Calculated properties

compound, space group, method, energy above hull [meV/atom], cohesive energy [eV/atom], density [g/cm³], formation energy with spin-orbit coupling [eV/atom]
CaCrIrO6, P-31c, DFT-r2SCAN, 183, 5.12, 5.71, -1.829
KAg2BiF8, P-1, DFT-r2SCAN, 52, 3.33, 5.48, -1.960